Computed values

HSE06 hybrid DFT run on double perovskite Ba2MgUO6 finished: calculated band gap = 3.9 eV
r2SCAN meta-GGA run on silver hexafluoroantimonate(V) (AgSbF6) (P-31c) finished: calculated band gap = 2.3 eV
r2SCAN meta-GGA run on Nb2VPt (P42/mmc) finished: calculated band gap = 0.0 eV
HSE06 hybrid DFT run on Tl2Pa2Se5 (Cmce) finished: calculated band gap = 1.2 eV